Task: estimate the r²SCAN+rVV10 result for Pnma NiGe(001) on P4/nmm SnO(001).
Answer: shortest film–substrate distance 2.61 Å and interface dipole potential 0.54 eV

Q: What does HSE06+SOC give for tetragonal Tl$_2$HgSiSe$_4$ (I$\bar{4}$2m)?
A: The thermopower S (undoped, a direction, 600 K) is 214 μV/K, the thermopower S (undoped, a direction, 900 K) is 87 μV/K, the Seebeck coefficient S$_c$ of the undoped material at 600 K is -886 μV/K and the Seebeck coefficient S$_c$ of the undoped material at 900 K is -614 μV/K.

Q: What does r²SCAN+rVV10 with HSE06 band edges give for Pt(111) on LiTaO3(10−10) (lithium niobate structure)?
A: The n-SBH is 2.07 eV.

Q: What does r²SCAN give for PtCaH₃ (C2/c)?
A: The distance to the convex hull is 0.0 meV per atom, the cohesion energy is 3.61 eV/atom, the D$_{calc}$ is 6.98 g/cm³ and the E$_{form}$ (SOC) is -0.641 eV/atom.